Simulation summary

Within HSE12s, PtTaNbTe<sub>6</sub> in Cm ((001)-plane biaxial strain: +3%) is found to have a theoretical band-gap energy of 0.0 eV.

Within PBE0, ZrSnPt<sub>2</sub>Se<sub>8</sub> in P2/m is found to have a theoretical band-gap energy of 1.6 eV.

Within LDA+SOC, HfTi4MoSi4 in P4/m is found to have a theoretical band-gap energy of 0.0 eV.

BiTaTe<sub>4</sub> in C2/m was studied in MS0, where its theoretical band-gap energy equals 0.0 eV.

BaBi<sub>2</sub>O<sub>4</sub> in C2/m was studied in HSE06, where its theoretical band-gap energy equals 3.7 eV.

Within HSE06, Y<sub>7</sub>RuI<sub>12</sub> in R-3 is found to have a theoretical band-gap energy of 0.3 eV.

Within HSE06, RaYAgS<sub>3</sub> in C2/m is found to have a theoretical band-gap energy of 2.0 eV.

Sr2HfSnO6 in C2/m (at 10 GPa) was studied in HSE06, where its theoretical band-gap energy equals 6.5 eV.

C<sub>6</sub>H<sub>9</sub>NO<sub>3</sub> in Pca2<sub>1</sub> was studied in HSE06, where its theoretical band-gap energy equals 6.2 eV.

Within HSE06, Ce2SbO2 in I4/mmm is found to have a theoretical band-gap energy of 0.0 eV.

Within DD-PBE0, Cs<sub>2</sub>CaCd<sub>2</sub>Te<sub>4</sub> in C2/m is found to have a theoretical band-gap energy of 2.6 eV.

Sr<sub>4</sub>Fe<sub>3</sub>RuO<sub>12</sub> in P4/mmm was studied in HSE06, where its theoretical band-gap energy equals 0.4 eV.